La vacancy in amorphous La2O3 (mean over sites) was studied in hybrid DFT (HSE06) (remark: this method missed its lab check; a learned potential made the glass), where its vertical (Franck–Condon) -2 → -3 transition level above the VBM equals 2.93 eV and its EC − Et, vertical transition -2 → -3 equals 1.88 eV.
A missing O atom in amorphous hafnium-oxygen (33.3 at.% Hf and 66.7 at.% O) (site-averaged) was studied in hybrid DFT (HSE06) (remark: this method missed its lab check; a learned potential made the glass; only 6 of 12 sites gave a value), where its vertical (Franck–Condon) -1 → -2 transition level above the VBM equals 5.66 eV and its EC − Et, vertical transition -1 → -2 equals -0.02 eV.
Within hybrid DFT (HSE06), a substitutional S impurity at the O site in amorphous silicon-oxygen (33.3 at.% Si and 66.7 at.% O) (site-averaged) (remark: this method missed its lab check; a learned potential made the glass; HSE06 spreads holes too much in silica) is found to have a vertical (Franck–Condon) +2 → +1 transition level above the VBM of 4.31 eV, an EC − Et, vertical transition +2 → +1 of 3.19 eV, a vertical (Franck–Condon) +1 → 0 transition level above the VBM of 2.96 eV, an EC − Et, vertical transition +1 → 0 of 4.54 eV, a vertical (Franck–Condon) 0 → +1 transition level above the VBM of 0.23 eV and an EC − Et, vertical transition 0 → +1 of 7.26 eV.
A substitutional Cl impurity at the O site in amorphous hafnium-silicon-nitrogen-oxygen (18.2 at.% Hf, 18.2 at.% Si, 18.2 at.% N and 45.5 at.% O) (site-averaged) was studied in hybrid DFT (HSE06) (remark: this method missed its lab check in oxides; a learned potential made the glass; only 3 of 6 sites gave a value), where its vertical (Franck–Condon) 0 → +1 transition level above the VBM equals 1.48 eV, its EC − Et, vertical transition 0 → +1 equals 2.92 eV, its vertical (Franck–Condon) 0 → -1 transition level above the VBM equals 4.43 eV and its EC − Et, vertical transition 0 → -1 equals -0.03 eV.